Calculated properties

DFT (r2SCAN) predicts that Nb₃SiS₆ (P6₃22) has a unit-cell volume (Z = 2) of 364.2 Å³ and a volume per atom of 18.21 Å³.
PET-OMAD-S (machine-learned potential) gives Pb₂Ge₃ (R3m) a unit-cell volume (hexagonal axes, 30 atoms) of 894.8 Å³.
DFT-PBEsol gives VPbKO₄ (Pnma) a unit-cell volume of 442.7 Å³ and a number of formula units Z of 4.
SevenNet-0 (machine-learned potential) gives Cu₃TeF₈ (C222) (remark: doubtful: it relaxed to a cell whose proportions differ from the given one's by over 8%) a unit-cell volume (Z = 2) of 383.3 Å³ and a volume per atom of 15.97 Å³.
PET-OMat-S (machine-learned potential) gives tungsten phosphide (P6̄m2) a unit-cell volume (Z = 1) of 29.21 Å³.
EAM (force field) gives Al₁₅AgNi₂Ti₃ (Cm) (remark: doubtful: it relaxed to a cell whose proportions differ from the given one's by over 8%) a unit-cell volume of 689.9 Å³, a number of atoms in the cell of 42 and a volume per atom of 16.43 Å³.
DFT (r2SCAN) predicts that AlCu₅ (Cmmm) has a unit-cell volume of 142.3 Å³, a number of formula units Z of 2 and a volume per atom of 11.86 Å³.
DFT (r2SCAN) predicts that Al₂Rh (P6̄2m) has a unit-cell volume (9 atoms) of 128.3 Å³.
SevenNet-0 (machine-learned potential) predicts that Si3Ge2Sn (P3m1) has a unit-cell volume of 141.1 Å³ and a number of atoms in the cell of 6.
PBE+D3 predicts that Lu₂PBi (R3̄m) has a unit-cell volume (hexagonal axes, Z = 3) of 295.4 Å³.
DFT-PBEsol predicts that KNaTe (P4/nmm) has a unit-cell volume (Z = 2) of 203.7 Å³ and a volume per atom of 33.95 Å³.
DFT (r2SCAN) predicts that Ni3Cu3Te (P3) has a unit-cell volume (Z = 2) of 202.3 Å³.
DFT-PBE predicts that Ga₄In₂V₆Sm (Immm) has a unit-cell volume (26 atoms) of 451.9 Å³.
DFT-PBEsol gives W₅Al₂ (R3̄m) a unit-cell volume (hexagonal axes, 21 atoms) of 323.1 Å³ and a volume per atom of 15.38 Å³.
PET-OMat-S (machine-learned potential) gives SnAu₄ (I4̄2m) a unit-cell volume (Z = 2) of 225.6 Å³ and a volume per atom of 22.56 Å³.
r2SCAN+D3(BJ) predicts that Sc₄O₃Se₂S (C2) has a unit-cell volume of 330.6 Å³, a number of formula units Z of 2 and a volume per atom of 16.53 Å³.
DFT (r2SCAN) predicts that Mg4In5Ga (P-1) has a unit-cell volume of 225.9 Å³ and a number of formula units Z of 1.
DFT (LDA) gives AgZn₂F₅ (Cmcm) a unit-cell volume of 392.2 Å³ and a number of formula units Z of 4.
RPBE gives Na2PO8Cl (P3) (remark: doubtful: it relaxed to a cell whose proportions differ from the given one's by over 8%) a unit-cell volume (12 atoms) of 287.5 Å³ and a volume per atom of 23.96 Å³.
DFT-PBEsol gives B20 GaPt a unit-cell volume (Z = 4) of 117.8 Å³.
SevenNet-l3i5 (machine-learned potential) predicts that ZrNH (P4222) has a unit-cell volume (Z = 4) of 134.7 Å³.
DFT (r2SCAN) predicts that Al₂Ir₃Ac (P6/mmm) has a unit-cell volume (6 atoms) of 108.2 Å³.
DFT (r2SCAN) predicts that Mn3Co (P4/mmm) has a unit-cell volume of 51.68 Å³, a number of formula units Z of 1 and a volume per atom of 12.92 Å³.
revPBE+D3 gives Cu₃Bi₆S₁₀I (Pnma) a unit-cell volume (Z = 4) of 1815 Å³.
hybrid DFT (HSE06) predicts that NbZr₆ (R3̄) has a unit-cell volume (hexagonal axes, Z = 3) of 472.1 Å³.
MACE-MPA-0 (machine-learned potential) gives ZrTaC2 (R-3m) a unit-cell volume (hexagonal axes) of 144.2 Å³ and a number of formula units Z of 3.
r2SCAN+U gives nickel nitrate (Pa3̄) a unit-cell volume (36 atoms) of 406.8 Å³ and a volume per atom of 11.30 Å³.
r2SCAN+rVV10 predicts that lanthanum oxyselenide (P3̄m1) has a unit-cell volume (Z = 1) of 102.9 Å³ and a volume per atom of 20.58 Å³.
SOGGA gives Sn₄LiPt₃Sr₂ (P4̄m2) a unit-cell volume of 225.5 Å³, a number of formula units Z of 1 and a volume per atom of 22.55 Å³.
DFT (r2SCAN) gives Mo4Si (Pnnm) a unit-cell volume of 448.8 Å³ and a number of atoms in the cell of 30.
MS-B86bl gives MoSrF₆ (Fm3̄m) a unit-cell volume of 696.1 Å³ and a number of formula units Z of 4.
DFT (r2SCAN) predicts that Zr3GaN (Cmcm) has a unit-cell volume (Z = 4) of 343.2 Å³.